[r²SCAN+rVV10] BeCdTe2 in Pna2_1, no. 33, absolute temperature 600 K: cubic forces at classical thermal displacements percent of harmonic = 29, four phonon percent of heat carrying phonons scattering = 18, tunnelling percent of conductivity = 5
[DFT (r2SCAN)] AlMn4CuSe8 in F-43m, no. 216, absolute temperature 300 K: cubic forces at classical thermal displacements percent of harmonic = 23, four phonon percent of heat carrying phonons scattering = 8, tunnelling percent of conductivity = 4
[DFT (r2SCAN)] Gd2O3 in Ia-3, at 300 K: cubic forces at classical thermal displacements percent of harmonic = 15
[DFT (r2SCAN)] Sc2BaF8 in C2/m, no. 12, absolute temperature 300 K: cubic forces at classical thermal displacements percent of harmonic = 17, four phonon percent of heat carrying phonons scattering = 6, tunnelling percent of conductivity = 20
[DFT (r2SCAN)] Mn3B4 in Immm, no. 71, absolute temperature 300 K: cubic forces at classical thermal displacements percent of harmonic = 14, four phonon percent of heat carrying phonons scattering = 3, tunnelling percent of conductivity = 0.00
[DFT (r2SCAN)] Heusler Co2MnGa in Fm-3m, at 300 K: cubic forces at classical thermal displacements percent of harmonic = 14, four phonon percent of heat carrying phonons scattering = 13, tunnelling percent of conductivity = 2
[r²SCAN+rVV10] Mg4TeSe2S in P-4m2, at 300 K: cubic forces at classical thermal displacements percent of harmonic = 21, four phonon percent of heat carrying phonons scattering = 12, tunnelling percent of conductivity = 1
[DFT (r2SCAN)] Zn3SeS2 in Cc, no. 9, absolute temperature 600 K: cubic forces at classical thermal displacements percent of harmonic = 29, four phonon percent of heat carrying phonons scattering = 24
[r²SCAN+rVV10] NiGeSe3 in C2/m, no. 12, absolute temperature 300 K: cubic forces at classical thermal displacements percent of harmonic = 17, four phonon percent of heat carrying phonons scattering = 14, tunnelling percent of conductivity = 1
[DFT (r2SCAN)] ZnMgO2 in I-42d, no. 122, absolute temperature 600 K: cubic forces at classical thermal displacements percent of harmonic = 29, four phonon percent of heat carrying phonons scattering = 12, tunnelling percent of conductivity = 3
[r²SCAN+U] MnZr(BO3)2 in R-3, at 600 K: cubic forces at classical thermal displacements percent of harmonic = 19, four phonon percent of heat carrying phonons scattering = 11, tunnelling percent of conductivity = 14
[r²SCAN+U] Mo3Ca2O8 in P-1, no. 2, absolute temperature 600 K: cubic forces at classical thermal displacements percent of harmonic = 23, four phonon percent of heat carrying phonons scattering = 7, tunnelling percent of conductivity = 13